{"formula": "rhombohedral BaZnSeTe", "sg": "No. 160", "xc": "PET-OMat-S (machine-learned potential)", "cell volume V (hexagonal axes, 12 atoms) [Å³]": 371.0, "volume per atom [Å³]": 30.92}
{"formula": "triclinic Co2O3", "sg": "No. 2", "xc": "r2SCAN+U", "cell volume [Å³]": 91.90, "number of atoms in the cell": 10, "volume per atom [Å³]": 9.190}
{"formula": "rock-salt NaI", "xc": "r2SCAN+rVV10", "cell volume [Å³]": 261.8, "number of formula units Z": 4}
{"formula": "orthorhombic ZnBiI", "sg": "No. 63", "xc": "r2SCAN+rVV10", "unit cell volume [Å³]": 427.3, "number of formula units Z": 4, "volume per atom [Å³]": 35.61}
{"formula": "monoclinic Y6CP2S3", "sg": "No. 12", "xc": "MACE-MPA-0 (machine-learned potential)", "volume of the unit cell [Å³]": 507.4, "number of formula units Z": 2}
{"formula": "orthorhombic ordered SnS0.6Te0.4", "sg": "No. 71", "xc": "DFT-PBEsol", "conventional cell volume (20 atoms) [Å³]": 531.5, "volume per atom [Å³]": 26.58}
{"formula": "AgCuSiS3", "sg": "Cc", "xc": "r2SCANh", "unit cell volume [Å³]": 460.6, "number of atoms in the cell": 24, "volume per atom [Å³]": 19.19}
{"formula": "monoclinic K2MoAs2O9", "sg": "No. 14", "xc": "DFT-r2SCAN", "volume of the conventional unit cell (56 atoms) [Å³]": 891.0, "volume per atom [Å³]": 15.91}